1. Fe14CoGe in Cmmm: r²SCAN volume of the unit cell (32 atoms) 377.3 Å³
2. HfSSe in P3m1, #156: PBE+D3(BJ) (remark: doubtful) volume of the unit cell (3 atoms) 68.55 Å³
3. rock-salt NaCl in Fm-3m: MS2 volume of the unit cell (Z = 4) 175.1 Å³, volume per atom 21.89 Å³
4. ThCr2Si2-type BaPd₂As₂: revTPSS volume of the unit cell 207.4 Å³, number of formula units Z 2
5. La2Ni2O7 in Fd-3m: r²SCAN+rVV10 volume of the unit cell (Z = 8) 1056 Å³, volume per atom 12.00 Å³
6. TiRuP in P6̄2m, #189: rev-vdW-DF2 volume of the unit cell (Z = 3) 124.2 Å³
7. Fe₉AuSn₂ in Cmmm, #65: GGA-PBEsol volume of the unit cell (Z = 2) 311.7 Å³
8. Ge₃Te₄ in C2/m, #12: r²SCAN+rVV10 volume of the unit cell (Z = 2) 386.7 Å³
9. Mg₂Ge₃O₈ in C2/m, #12: r²SCAN+rVV10 volume of the unit cell (Z = 2) 263.9 Å³
10. La₃SbAs₂ in Immm, #71: PET-OMAD-S (machine-learned potential) volume of the unit cell (12 atoms) 368.1 Å³
11. FrAuS in Cmcm, #63: r²SCAN volume of the unit cell 430.1 Å³, number of formula units Z 4
12. ThZr₂GeO₈ in Cm, #8: r²SCAN volume of the unit cell 293.8 Å³, number of atoms in the cell 24, volume per atom 12.24 Å³
13. BaCeAg2Br8 in P-1: r²SCAN+rVV10 volume of the unit cell 390.7 Å³, number of atoms in the cell 12
14. phosphoryl nitride in Pna2₁, #33: r²SCAN volume of the unit cell 148.8 Å³, number of atoms in the cell 12
15. Co2NbO6 in P42/mnm: r²SCAN volume of the unit cell 173.7 Å³, number of atoms in the cell 18
16. Re₃Ge₃As₄ in Im3̄m, #229: r²SCAN volume of the unit cell 676.8 Å³, number of formula units Z 4
17. NaS₂TaO₇ in Cmcm, #63: rev-vdW-DF2 volume of the unit cell (Z = 4) 604.0 Å³
18. Eu₅Sn₂As₆ in Pbam, #55: r²SCAN+rVV10 volume of the unit cell (Z = 2) 698.1 Å³, volume per atom 26.85 Å³
19. Ta₄RhGa in I422, #97: r²SCAN+rVV10 volume of the unit cell (12 atoms) 201.0 Å³
20. NaCl-type sodium bromide: GGA-PBEsol volume of the unit cell (8 atoms) 206.9 Å³
21. HgSbS₂ in R3̄m, #166: GGA-PBE volume of the unit cell (hexagonal axes, 12 atoms) 286.7 Å³, volume per atom 23.89 Å³
22. AuBF₄ in Cmcm, #63: r²SCAN volume of the unit cell (Z = 4) 364.8 Å³, volume per atom 15.20 Å³
23. Al4AsSb3 in Pmm2: r²SCAN volume of the unit cell 221.6 Å³, number of formula units Z 1
24. WCo3Ni4 in I4/mmm: MACE-MPA-0 (machine-learned potential) volume of the unit cell 183.6 Å³, number of formula units Z 2, volume per atom 11.48 Å³